First-principles data

At the HSE06 level, ScGeIO6 [P312, no. 149] (remark: doubtful: the cell's symmetry or starting geometry may have kept it from a lower structure) shows an onset of strong absorption (10 per μm) of 3.057 eV, a reflectance at 589 nm of 15.37 %, a refractive index at 589 nm of 2.289, an extinction coefficient at 589 nm of 0.000, a refractive index at 193 nm of 1.979 and an extinction coefficient at 193 nm of 0.749.